{"compound": "CsAl₂P₅O₁₆", "space_group": "No. 7", "method": "DFT (r2SCAN)", "E above hull [meV/atom]": 0.0, "E_coh [eV per atom]": 5.56, "ρ_calc [g/cm^3]": 3.13}
{"compound": "Mo2InC", "space_group": "P-6m2", "method": "DFT (r2SCAN)", "ρ_calc [g/cm^3]": 9.199, "⟨d_NN⟩ [angstrom]": 2.374, "a [angstrom]": 2.971, "lattice constant c [angstrom]": 7.527, "average nearest-neighbor distance at the 12-coordinate In site [angstrom]": 2.970}